At the r²SCAN+rVV10 level, KHg2InS4 [I222] shows an electron density of states mass of 0.32 m_e, an effective density of conduction states at 300 K of 4.5e+18 per cm³, a distance to the next conduction band of 2.12 eV, a hole mass of 2.0 m_e, a hole density of states mass of 4.7 m_e and an effective density of valence states at 300 K of 2.5e+20 per cm³.